Computed values

monoclinic IrRb3F6 (space group P2_1/c, No. 14)
functional: r2SCAN
volume of the conventional unit cell: 379.8 Å³
number of atoms in the cell: 20

tetragonal NbZrBa2O6 (space group P4/mmm, No. 123)
functional: PBEsol
volume of the conventional unit cell (Z = 1): 140.6 Å³

tetragonal aluminum phosphide (space group P4_2/mnm, No. 136)
functional: r2SCAN
volume of the conventional unit cell (Z = 4): 172.0 Å³

antiperovskite Sc3BPb
functional: MACE-MPA-0 (machine-learned potential)
volume of the conventional unit cell: 102.9 Å³
number of atoms in the cell: 5

Pb3STe2 (space group C2/m)
functional: PBEsol
volume of the conventional unit cell: 367.5 Å³
number of atoms in the cell: 12

tetragonal germanium ditelluride (space group I4/mcm, No. 140)
functional: r²SCAN+rVV10
volume of the conventional unit cell: 332.5 Å³
number of atoms in the cell: 12

monoclinic ZrSi2O6 (space group C2, No. 5)
functional: LDA
volume of the conventional unit cell (18 atoms): 265.2 Å³
volume per atom: 14.73 Å³

monoclinic ordered In0.5Ga0.25Al0.25N (space group Pm, No. 6)
functional: PET-OMAD-S (machine-learned potential)
volume of the conventional unit cell: 104.4 Å³
number of atoms in the cell: 8
volume per atom: 13.05 Å³

orthorhombic LiKTe (space group Pnma, No. 62)
functional: r²SCAN+rVV10
volume of the conventional unit cell (Z = 4): 341.9 Å³
volume per atom: 28.49 Å³

rhombohedral ordered ZnS0.6Se0.4 (space group R3m, No. 160)
functional: PET-MAD-S 1.6 (machine-learned potential)
volume of the conventional unit cell (hexagonal axes): 624.7 Å³
number of atoms in the cell: 30
volume per atom: 20.82 Å³

hexagonal Cs3Cl2Br (space group P-6m2, No. 187)
functional: PET-MAD-S 1.6 (machine-learned potential)
volume of the conventional unit cell: 265.9 Å³
number of formula units Z: 1

tetragonal GaZnRh2 (space group P4/mmm, No. 123)
functional: r²SCAN+D3(BJ)
volume of the conventional unit cell: 52.62 Å³
number of formula units Z: 1
volume per atom: 13.15 Å³